Within r2SCAN shifted to the HSE06 gap, K₄MgU₃O₁₂ (Im3̄m, #229) is found to have a photon energy hν at the 10 per micron onset of direct absorption of 4.41 eV, an optical absorption coefficient for vertical transitions at a wavelength of 589 nm of 0.00 per μm and a limiting efficiency of a 0.5-micrometre-thick solar cell based on the direct absorption spectrum of 0.0 %.
Within r2SCAN shifted to the HSE06 gap, Ba4PbTi3O12 (Im-3m) is found to have a photon energy hν at the 10 per micron onset of direct absorption of 4.17 eV, an optical absorption coefficient for vertical transitions at a wavelength of 589 nm of 0.00 per μm and a limiting efficiency of a 0.5-micrometre-thick solar cell based on the direct absorption spectrum of 1.6 %.
Within r2SCAN+rVV10 shifted to the HSE06 gap, BaYMnSe4 (P-1) is found to have a photon energy hν at the 10 per micron onset of direct absorption of 1.08 eV and a limiting efficiency of a 0.5-micrometre-thick solar cell based on the direct absorption spectrum of 30.4 %.
thallium dodecahydro-closo-dodecaborate (Fm3̄, #202) was studied in r2SCAN shifted to the HSE06 gap, where its photon energy hν at the 10 per micron onset of direct absorption equals 5.94 eV, its optical absorption coefficient for vertical transitions at a wavelength of 589 nm equals 0.00 per μm and its limiting efficiency of a 0.5-micrometre-thick solar cell based on the direct absorption spectrum equals 0.0 %.
Within r2SCAN shifted to the HSE06 gap, InTaF6 (Fm-3m) is found to have a photon energy hν at the 10 per micron onset of direct absorption of 6.27 eV, an optical absorption coefficient for vertical transitions at a wavelength of 589 nm of 0.00 per μm and a limiting efficiency of a 0.5-micrometre-thick solar cell based on the direct absorption spectrum of 0.0 %.
Ba₂CaMoO₆ (Fm3̄m, #225) was studied in r2SCAN shifted to the HSE06 gap, where its photon energy hν at the 10 per micron onset of direct absorption equals 4.03 eV, its optical absorption coefficient for vertical transitions at a wavelength of 589 nm equals 0.00 per μm and its limiting efficiency of a 0.5-micrometre-thick solar cell based on the direct absorption spectrum equals 0.3 %.
NaLi3Pa4O12 (Im-3) was studied in r2SCAN shifted to the HSE06 gap, where its photon energy hν at the 10 per micron onset of direct absorption equals 5.75 eV, its optical absorption coefficient for vertical transitions at a wavelength of 589 nm equals 0.00 per μm and its limiting efficiency of a 0.5-micrometre-thick solar cell based on the direct absorption spectrum equals 0.0 %.
LaPtO₃ (Pbcm, #57) was studied in r2SCAN shifted to the HSE06 gap, where its photon energy hν at the 10 per micron onset of direct absorption equals 1.13 eV and its limiting efficiency of a 0.5-micrometre-thick solar cell based on the direct absorption spectrum equals 29.6 %.